Computed values

Task: estimate the r2SCAN meta-GGA result for the manganese palladium sulfide MnPdS4 (Imma).
Answer: hole effective mass along a 0.37 m_e, m*_h,b 1.9 m_e and effective mass of holes in the c direction 2.1 m_e

Q: What does SevenNet-l3i5 (machine-learned potential) give for B4P3Bi (Amm2)?
A: The cell volume per atom is 13.7 Å^3/atom.

Task: estimate the r2SCAN+rVV10 result for Rb4NaCe3Te8 (R-3m).
Answer: N(E_F) including spin-orbit coupling 0.70 per eV per atom

Q: What does r2SCAN meta-GGA give for antiperovskite Sr3SbN (Pm-3m)?
A: The bulk modulus B_0 is 50 GPa.

Q: What does r2SCAN+rVV10 give for pyrite-type MgTe2 (T = 300 K)?
A: The median free path ℓ of the phonons that carry heat is 32 nm, the median v_g (heat carriers) is 1.3 km s⁻¹ and the median lifetime of heat-carrying phonons is 29 ps.

Task: estimate the r2SCAN+rVV10 result for the (021) surface of YbAu3 (Pmmn).
Answer: work function Φ 4.02 eV

Q: What does r2SCAN meta-GGA give for intermetallic Sc2RuAl (P4/mmm)?
A: The electric field gradient V_zz at Sc is 2.25 ×10²¹ V/m², the asymmetry parameter of the electric field gradient at Sc is 0.46, the Sc quadrupolar coupling constant C_Q (absolute value) is 12.0 MHz, the frequency of the uppermost Sc NQR line is 2.51 MHz, the electric field gradient V_zz at Ru is -1.13 ×10²¹ V/m² and the asymmetry parameter of the electric field gradient at Ru is 0.00.

Q: What does r2SCAN meta-GGA give for Y4SSe5 (C2/m)?
A: The electron effective mass m* is 0.41 m_e.

Q: What does r2SCAN meta-GGA give for intermetallic Nb10Sn7 (P-31m)?
A: The ħω_p is 2.64 eV, the rms Fermi velocity ⟨v_F²⟩^(1/2) is 2.77 ×10⁵ m/s, the product of electrical resistivity ρ and carrier mean free path λ is 20.7 ×10⁻¹⁶ Ω m², the ω_p,min is 2.57 eV, the maximum plasma energy ħω_p is 2.75 eV and the ρ × λ (best axis) is 19.1 ×10⁻¹⁶ Ω m².

Task: estimate the r2SCAN meta-GGA result for the titanium gallium oxide Ti3GaO (Cmcm).
Answer: product of resistivity and electron mean free path along the least favourable axis 33.6 ×10⁻¹⁶ Ω m²

Task: estimate the r2SCAN shifted to the HSE06 gap result for the yttrium titanium molybdenum oxide Y2TiMoO8 (I-4).
Answer: refractive index in the long-wavelength limit 2.15, optical permittivity ε_opt 4.64, n at 589 nm 2.22, zero-frequency electronic birefringence Δn(0) 0.099, Δn at 589 nm 0.112 and Abbe number (ν_d) 25

Task: estimate the PET-OMat-S (machine-learned potential) result for intermetallic Ta3Co3Cu4 (P3m1).
Answer: cell volume per atom 13.9 Å^3/atom

Task: estimate the r2SCAN+U result for the yttrium magnesium manganese oxide YMg30MnO32 (P4/mmm).
Answer: saturation magnetic polarisation J_s 0.087 T and spin polarization P at the Fermi energy -79 %

Q: What does HSE06 hybrid DFT give for a complex of C at the S position and a S monovacancy in 2H-WS2?
A: The pair binding energy for (C_S-V_S)[0] formed from C_S[0] + V_S[0] (energy released on pairing) is 1.24 eV and the pair binding energy for (C_S-V_S)[-] formed from C_S[-] + V_S[0] (energy released on pairing) is 0.72 eV.

Q: What does r2SCAN meta-GGA give for BaAgB3S6 (Cc)?
A: The single-crystal elastic constant C11 is 64.6 GPa, the single-crystal elastic constant C12 is 29.3 GPa, the single-crystal elastic constant C13 is 19.5 GPa, the single-crystal elastic constant C22 is 68.6 GPa, the single-crystal elastic constant C23 is 17.3 GPa and the single-crystal elastic constant C33 is 21.2 GPa.

Task: estimate the HISS+SOC result for NbWGeC3 (P3m1).
Answer: D(E) averaged from about 0.2 eV below to about 0.2 eV above E_F 0.260 states/eV per atom

Q: What does r2SCAN meta-GGA give for ScTa2S4 (Imm2)?
A: The E_coh is 6.01 eV atom⁻¹, the volumetric mass density is 6.91 g/cm3 and the spin-orbit-corrected formation energy per atom is -1.472 eV atom⁻¹.

Task: estimate the r2SCAN meta-GGA result for intermetallic FePd2Ag (P4/mmm).
Answer: net magnetization 0.97 μ_B/atom

Q: What does r2SCAN+rVV10 give for the zinc gallium aluminum oxide ZnGaAlO4 (Imma)?
A: The bulk modulus B_0 is 209 GPa.

Q: What does HSE06 hybrid DFT give for a complex of Sc at the Hf position and Ta at the Hf position in ferroelectric orthorhombic HfO2 (remark: the host may rearrange around Sc_Hf(+1))?
A: The pair binding energy for Fermi level at the host's own trapped hole's level (energy released on pairing) is -0.11 eV.

Q: What does r2SCAN meta-GGA give for TiMo5 (C2/m)?
A: The mean net atomic charge of Ti from Bader analysis is 1.21 e and the mean net atomic charge of Mo from Bader analysis is -0.24 e.

Q: What does r2SCAN meta-GGA give for RhPS (Pca2_1)?
A: The single-crystal elastic constant C11 is 382 GPa, the single-crystal elastic constant C12 is 67.1 GPa, the single-crystal elastic constant C13 is 69.5 GPa, the single-crystal elastic constant C22 is 363 GPa, the single-crystal elastic constant C23 is 65.5 GPa and the single-crystal elastic constant C33 is 390 GPa.

Q: What does PET-OMAD-S (machine-learned potential) give for intermetallic Ca2AgPd3Al4 (P-4m2)?
A: The minimum optical phonon frequency ω_min at the Γ point (imaginary modes negative) is 58.85 1/cm.

Task: estimate the HSE06 hybrid DFT result for orthorhombic GeTe.
Answer: N_v*K* for holes (HSE06) 3.6, HSE06 hole effective mass along the lightest direction 0.05 m_e, maximum effective mass of holes over all directions with the HSE06 hybrid functional 0.19 m_e, HSE06 minimum direct VB1–VB2 splitting near the VBM 0.05 eV, assured hole complexity factor calculated with the HSE06 hybrid functional 3.6 and assured m*_DOS,h (HSE06) 0.21 m_e

Q: What does mBEEF give for a neutral F interstitial defect in Cd4Zn4SSe7 (P3m1) (48 atoms per supercell, pure elements as reference) (remark: doubtful: it includes the strain energy of another functional's geometry)?
A: The defect formation enthalpy ΔH_f is -1.50 eV.

Task: estimate the r2SCAN meta-GGA result for La5Mg4Ga4 (I4/m) (remark: elastically unstable).
Answer: volumetric mass density 5.13 g/cm3

Task: estimate the HSE06 hybrid DFT result for the manganese platinum bismuth antimonide Mn4Pt4BiSb3 (P-43m).
Answer: net magnetization 1.41 μ_B/atom

Task: estimate the r2SCAN meta-GGA result for La3AuSi3 (Imm2).
Answer: N(E_F) including spin-orbit coupling 0.50 per eV per atom

Task: estimate the WC result for intermetallic Co2Ni3 (C2/m).
Answer: D(E) averaged from about 0.4 eV below to about 0.4 eV above E_F 1.187 states/eV per atom, spin polarization around the Fermi energy -68.70 % and largest on-site spin moment 1.700 μB

Task: estimate the r2SCAN meta-GGA result for intermetallic Co2PtAl3 (P4/mmm).
Answer: cell volume per atom 12.5 Å^3/atom

Task: estimate the DFT (PBEsol) result for Cs3ClBr2 (P-3m1).
Answer: electron effective mass m* 0.38 m_e

Task: estimate the optB88-vdW result for the (11-20) facet of gold tin arsenide AuSnAs (P3m1) (7.8 Å slab).
Answer: D(E) averaged from about 0.2 eV below to about 0.2 eV above E_F 0.453 states/eV per atom